crystal, space group, theory, modulus of rigidity [GPa], tensile modulus [GPa], Poisson's ratio (μ), volumetric mass density [g cm⁻³], K [GPa], universal anisotropy index (5G_V/G_R + K_V/K_R − 6)
trigonal Al1 Ir1 Ni1 O6, "P-31c, #163", r2SCAN+U, 90.9, 229, 0.26, 6.97, 153, 0.28